Simulation summary

Task: estimate the GGA-PBE result for Cr1 Mn1 Na3 S5 (C2/m).
Answer: energy above competing phases 12 meV/atom